DFT results

* AuPS₂ in Pm: r2SCAN+rVV10 vibrational entropy (50 K) 22.0 J/(mol K), vibrational entropy (100 K) 48.4 J/(mol K), vibrational entropy (200 K) 92.0 J/(mol K), vibrational entropy (298 K) 124.4 J/(mol K), vibrational entropy (600 K) 188.8 J/(mol K), vibrational entropy (1000 K) 238.4 J/(mol K)
* NaCePu₂Se₄ in P2/m: r2SCAN+rVV10 energy above hull 15 meV/atom, cohesive energy 4.88 eV/atom, states at Fermi level 0.49 per eV per atom, unenhanced Sommerfeld coefficient 9.20 mJ/(mol K²), density 7.66 g/cm³, formation energy with spin-orbit coupling -1.881 eV/atom
* RhAg2F8 in C2/m, (100) surface, 14.5 Å film: PBEsol+DMFT electronic heat capacity coefficient γ 39.21 mJ/(mol K²)
* Co₆Sn₂B in Fm3̄m: r2SCAN, quasi-harmonic to first order, at constant pressure, with the electrons' part, if any heat capacity at constant pressure at 300 K by r2SCAN 212.4 J/(mol K)
* Ti₂CN in P4/mmm: r²SCAN isochoric heat capacity (100 K) 18.4 J/(mol K), isochoric heat capacity (200 K) 50.8 J/(mol K), isochoric heat capacity (298 K) 70.4 J/(mol K), isochoric heat capacity (600 K) 90.8 J/(mol K), isochoric heat capacity (1000 K) 96.4 J/(mol K)
* TiCo₈ in I4/mmm: PBEsol+DMFT electronic heat capacity coefficient γ 101.70 mJ/(mol K²)
* RbCuHfSe₂S in Cmcm: r²SCAN isochoric heat capacity (50 K) 60.6 J/(mol K), isochoric heat capacity (100 K) 105.6 J/(mol K), isochoric heat capacity (200 K) 135.0 J/(mol K), isochoric heat capacity (298 K) 142.8 J/(mol K), isochoric heat capacity (600 K) 147.6 J/(mol K), isochoric heat capacity (1000 K) 148.8 J/(mol K)
* CsAmCdPo₃ in Cmcm: r2SCAN+rVV10 energy above hull 0.0 meV/atom, cohesive energy 2.96 eV/atom, states at Fermi level 0.43 per eV per atom, unenhanced Sommerfeld coefficient 6.12 mJ/(mol K²), density 7.73 g/cm³, formation energy with spin-orbit coupling -0.898 eV/atom